Computed values

[DFT (r2SCAN)] intermetallic CoBe5 in F-43m, No. 216: imaginary part of the dielectric constant due to interband transitions at 3 eV = 17, imaginary part of the dielectric constant due to interband transitions at 5 eV = 9.8
[DFT (r2SCAN)] intermetallic Mg2Au4Zn in C2/m, No. 12: imaginary part of the dielectric constant due to interband transitions at 3 eV = 6.2, imaginary part of the dielectric constant due to interband transitions at 5 eV = 3.4
[DFT (r2SCAN)] Sc2CoCu in P4/mmm: imaginary part of the dielectric constant due to interband transitions at 3 eV = 9.9, imaginary part of the dielectric constant due to interband transitions at 5 eV = 7.4
[DFT (r2SCAN)] HfTa4B6 (hafnium tantalum boride) in Cmmm, No. 65: imaginary part of the dielectric constant due to interband transitions at 3 eV = 13, imaginary part of the dielectric constant due to interband transitions at 5 eV = 11
[DFT (r2SCAN)] Mo3Ru2N (molybdenum ruthenium nitride) in P4_132, No. 213: imaginary part of the dielectric constant due to interband transitions at 0.5 eV = 164, imaginary part of the dielectric constant due to interband transitions at 0.75 eV = 98, imaginary part of the dielectric constant due to interband transitions at 1 eV = 80, imaginary part of the dielectric constant due to interband transitions at 1.25 eV = 59, imaginary part of the dielectric constant due to interband transitions at 1.5 eV = 51, imaginary part of the dielectric constant due to interband transitions at 2 eV = 42
[DFT (r2SCAN)] Pd4Pt3Cu2 in C2/m: imaginary part of the dielectric constant due to interband transitions at 0.5 eV = 142, imaginary part of the dielectric constant due to interband transitions at 0.75 eV = 76, imaginary part of the dielectric constant due to interband transitions at 1 eV = 49, imaginary part of the dielectric constant due to interband transitions at 1.25 eV = 37, imaginary part of the dielectric constant due to interband transitions at 1.5 eV = 28, imaginary part of the dielectric constant due to interband transitions at 2 eV = 20
[r2SCAN+rVV10] Y4NBr3Cl2 in C2/m, No. 12: imaginary part of the dielectric constant due to interband transitions at 0.5 eV = 1.4, imaginary part of the dielectric constant due to interband transitions at 0.75 eV = 0.87, imaginary part of the dielectric constant due to interband transitions at 1 eV = 2.1, imaginary part of the dielectric constant due to interband transitions at 1.25 eV = 6.2, imaginary part of the dielectric constant due to interband transitions at 1.5 eV = 16, imaginary part of the dielectric constant due to interband transitions at 2 eV = 5.7
[DFT (r2SCAN)] intermetallic Ca6MgIn in I4/mmm, No. 139: imaginary part of the dielectric constant due to interband transitions at 3 eV = 4.8, imaginary part of the dielectric constant due to interband transitions at 5 eV = 2.5
[DFT (r2SCAN)] intermetallic Mg7Ag3 in C2/m, No. 12: imaginary part of the dielectric constant due to interband transitions at 3 eV = 4.9, imaginary part of the dielectric constant due to interband transitions at 5 eV = 0.99
[r2SCAN+rVV10] PmTbIn2Te4 (promethium terbium indium telluride) in P2/m, No. 10: imaginary part of the dielectric constant due to interband transitions at 0.5 eV = 0.02, imaginary part of the dielectric constant due to interband transitions at 0.75 eV = 0.02, imaginary part of the dielectric constant due to interband transitions at 1 eV = 0.03, imaginary part of the dielectric constant due to interband transitions at 1.25 eV = 0.23, imaginary part of the dielectric constant due to interband transitions at 1.5 eV = 1.3, imaginary part of the dielectric constant due to interband transitions at 2 eV = 3.0
[DFT (r2SCAN)] intermetallic La2PtIn in Cmcm, No. 63: imaginary part of the dielectric constant due to interband transitions at 3 eV = 7.7, imaginary part of the dielectric constant due to interband transitions at 5 eV = 6.6
[DFT (r2SCAN)] γ-Cu3Sn: imaginary part of the dielectric constant due to interband transitions at 3 eV = 14, imaginary part of the dielectric constant due to interband transitions at 5 eV = 7.1
[r2SCAN+rVV10] indium sesquitelluride in C2/m, No. 12: imaginary part of the dielectric constant due to interband transitions at 0.5 eV = 5.9, imaginary part of the dielectric constant due to interband transitions at 0.75 eV = 4.8, imaginary part of the dielectric constant due to interband transitions at 1 eV = 6.2, imaginary part of the dielectric constant due to interband transitions at 1.25 eV = 6.6, imaginary part of the dielectric constant due to interband transitions at 1.5 eV = 6.9, imaginary part of the dielectric constant due to interband transitions at 2 eV = 9.1
[r2SCAN+rVV10] Y4GeSb2Te in P2/m, No. 10: imaginary part of the dielectric constant due to interband transitions at 0.5 eV = 20, imaginary part of the dielectric constant due to interband transitions at 0.75 eV = 10, imaginary part of the dielectric constant due to interband transitions at 1 eV = 13, imaginary part of the dielectric constant due to interband transitions at 1.25 eV = 12, imaginary part of the dielectric constant due to interband transitions at 1.5 eV = 11, imaginary part of the dielectric constant due to interband transitions at 2 eV = 12
[DFT (r2SCAN)] Ca2Pt2O7 (calcium platinum oxide) in Fd-3m, No. 227: imaginary part of the dielectric constant due to interband transitions at 0.5 eV = 30, imaginary part of the dielectric constant due to interband transitions at 0.75 eV = 14, imaginary part of the dielectric constant due to interband transitions at 1 eV = 4.4, imaginary part of the dielectric constant due to interband transitions at 1.25 eV = 2.6, imaginary part of the dielectric constant due to interband transitions at 1.5 eV = 1.3, imaginary part of the dielectric constant due to interband transitions at 2 eV = 0.90
[DFT (r2SCAN)] intermetallic Mg3ZrZn4 in P4/mmm, No. 123: imaginary part of the dielectric constant due to interband transitions at 3 eV = 18, imaginary part of the dielectric constant due to interband transitions at 5 eV = 5.5